Simulation summary

compound; symmetry; theory; incompressibility [GPa]
HfZr2IrCu2Al3; Amm2; DFT (r2SCAN); 146